Calculated properties

Task: estimate the PET-OMat-S (machine-learned potential) result for PdAu2In (space group P4/mmm).
Answer: unit-cell volume (Z = 1) 71.93 Å³ and volume per atom 17.98 Å³

Q: What does hybrid DFT (HSE06) give for trigonal HfNb$_2$VN$_4$ (space group P3m1, #156)?
A: The conventional cell volume is 81.60 Å³ and the number of formula units Z is 1.

Q: What does hybrid DFT (HSE06) give for tetragonal MgLa$_2$ (space group P4/mmm, #123)?
A: The unit cell volume is 204.5 Å³, the number of formula units Z is 2 and the volume per atom is 34.09 Å³.

Task: estimate the DFT (r2SCAN) result for MgGa2Al3 (space group C2/m).
Answer: conventional cell volume (24 atoms) 417.1 Å³

Task: estimate the r2SCAN+rVV10 result for triclinic C$_{14}$H$_{20}$Co$_3$N$_{22}$O$_{10}$ (space group P$\bar{1}$, #2).
Answer: unit-cell volume (69 atoms) 735.5 Å³

Q: What does r2SCAN+rVV10 give for tetragonal MgCdSn$_2$P$_4$ (space group I$\bar{4}$, #82)?
A: The unit cell volume is 400.0 Å³ and the number of formula units Z is 2.

Task: estimate the HSE03 result for Sc5AsSe4 (space group Immm).
Answer: conventional cell volume 404.3 Å³, number of atoms in the cell 20 and volume per atom 20.21 Å³

Task: estimate the DFT (r2SCAN) result for tetragonal LiLa$_2$CuO$_2$Te$_2$ (space group P$\bar{4}$m2, #115).
Answer: cell volume (Z = 1) 167.2 Å³ and volume per atom 20.90 Å³

Task: estimate the hybrid DFT (HSE06) result for triclinic Rb2Cd2OSeS (space group P-1, triclinic).
Answer: unit cell volume 375.6 Å³, number of atoms in the cell 14 and volume per atom 26.83 Å³

Q: What does hybrid DFT (HSE06) give for MgSn5 (space group P-6m2)?
A: The cell volume V (6 atoms) is 156.4 Å³.

Q: What does HSEsol give for orthorhombic TiV$_2$O$_6$ (space group Amm2, #38)?
A: The unit cell volume is 349.9 Å³ and the number of atoms in the cell is 36.

Task: estimate the DFT (r2SCAN) result for LaTaTcO6 (space group P1).
Answer: volume of the conventional unit cell 120.1 Å³ and number of atoms in the cell 9

Task: estimate the DFT (r2SCAN) result for triclinic Mg$_8$Hg$_3$OsS$_{12}$ (space group P1, #1).
Answer: unit-cell volume 553.4 Å³ and number of atoms in the cell 24

Task: estimate the MS-B86bl result for hexagonal Sr$_3$Ca$_3$As$_4$N$_2$ (space group P$\bar{6}$2m, #189).
Answer: unit cell volume 305.7 Å³ and number of formula units Z 1

Q: What does revPBE give for tetragonal TaNbO$_5$ (space group I4mm, #107)?
A: The volume of the unit cell is 271.2 Å³ and the number of atoms in the cell is 14.

Q: What does DFT (LDA) give for trigonal In$_4$Bi (space group P$\bar{3}$m1, #164)?
A: The cell volume is 132.6 Å³ and the number of formula units Z is 1.

Task: estimate the vdW-DF3-opt2 result for B1 CdTe.
Answer: unit cell volume 221.6 Å³, number of formula units Z 4 and volume per atom 27.70 Å³

Task: estimate the revPBE+D3 result for orthorhombic Ag$_8$SiS$_6$ (remark: it relaxed far from the starting structure).
Answer: conventional cell volume (Z = 4) 1116 Å³

Q: What does r2SCAN+rVV10 give for cubic NiCuAl$_2$ (space group Fm$\bar{3}$m, #225)?
A: The conventional cell volume is 194.9 Å³ and the number of atoms in the cell is 16.

Q: What does SevenNet-l3i5 (machine-learned potential) give for collapsed tetragonal CaFe2As2 (space group I4/mmm)?
A: The conventional cell volume is 167.0 Å³ and the number of atoms in the cell is 10.

Q: What does DFT (r2SCAN) give for orthorhombic TcOF$_3$ (space group P2$_1$2$_1$2$_1$, #19)?
A: The cell volume V (20 atoms) is 243.6 Å³.

Task: estimate the SevenNet-0 (machine-learned potential) result for trigonal TlIrCrO$_6$ (space group P312, #149).
Answer: conventional cell volume 111.9 Å³ and number of atoms in the cell 9

Q: What does r2SCAN+rVV10 give for hexagonal TiClF$_3$ (space group P6$_3$/m, #176)?
A: The unit-cell volume is 493.8 Å³, the number of formula units Z is 6 and the volume per atom is 16.46 Å³.

Q: What does r2SCAN+D3(BJ)-ATM give for monoclinic TaNS (space group C2/m, #12)?
A: The unit cell volume (Z = 8) is 456.6 Å³ and the volume per atom is 19.03 Å³.